{"compound": "ZnHfO3", "space_group": "R-3", "system": "6 GPa", "method": "r2SCAN", "me* [m_0]": 0.42}
{"compound": "Rb2HfBr2Cl4", "space_group": "I4/mmm", "method": "r2SCAN+SOC", "energy separation of the spin-split valence bands [meV]": 0.00, "coefficient α of the SOC-induced valence-band spin splitting [eV Å]": 0.00, "split-off gap in the conduction band [eV]": 0.28, "spin splitting of the conduction band [meV]": 0.00, "CB spin-splitting coefficient α [eV Å]": 0.00}
{"compound": "Ba2Ag2SeTeF2", "space_group": "P4mm", "method": "PET-MAD-S 1.6+D3(BJ) (machine-learned potential)", "minimum optical phonon frequency ω_min at the Γ point (imaginary modes negative) [cm^-1]": 55.05}
{"compound": "P21/c SrBiO3(011) on Pnna BiNbO4(010)", "method": "r2SCAN+rVV10 with HSE06 band edges", "VBM of SrBiO3 relative to BiNbO4 [eV]": 1.49, "CBM of SrBiO3 relative to BiNbO4 [eV]": -1.56}